- NaCeF4 (No. 141): r2SCAN+U closest Ce–F contact distance 2.40 Å, closest Na–F contact distance 2.46 Å